Computed values

compound & space group & method & result \\
\hline
BaPdPb & Pnma & r2SCAN & cell volume V (12 atoms) 337.9 Å³; volume per atom 28.16 Å³ \\
Ti₅AlC₂ & P-6m2, hexagonal & r2SCAN & volume of the unit cell 112.2 Å³; number of formula units Z 1 \\
ordered Mg₀.₇₅Cd₀.₂₅ & Fm-3m, cubic & SOGGA & unit cell volume 338.7 Å³; number of atoms in the cell 16 \\
SrLa₂Al₃O₉ & P-3m1, trigonal & r2SCAN & unit cell volume (15 atoms) 163.2 Å³ \\
MgHg₂Se₃ & P-3m1, trigonal & SCAN+rVV10 & unit cell volume 134.7 Å³; number of atoms in the cell 6 \\
KN₃ & R-3m, rhombohedral & r2SCAN+D3(BJ)-ATM & unit-cell volume (hexagonal axes, Z = 3) 239.3 Å³; volume per atom 19.95 Å³ \\
TiMoSiGe & Pmm2, orthorhombic & OFR2 & conventional cell volume (8 atoms) 121.9 Å³; volume per atom 15.23 Å³ \\
RbBa₄(AsO₄)₃ & P6₃, hexagonal & r2SCAN0 & cell volume V (Z = 2) 758.4 Å³ \\
Ni₂CuAl₄ & C2/m, monoclinic & PET-OMat-S (machine-learned potential) & volume of the conventional unit cell (14 atoms) 192.1 Å³ \\
LiMgPdSn-type VFeCoSi & - & MACE-MPA-0 (machine-learned potential) & cell volume 176.7 Å³; number of formula units Z 4 \\
AgCu₂AuSn₂ & Cmcm, orthorhombic & r2SCAN & volume of the unit cell 436.8 Å³; number of formula units Z 4; volume per atom 18.20 Å³ \\
NaLi₃FeH₆ & R-3m, rhombohedral & r2SCAN & volume of the unit cell (hexagonal axes) 307.2 Å³; number of formula units Z 3; volume per atom 9.310 Å³ \\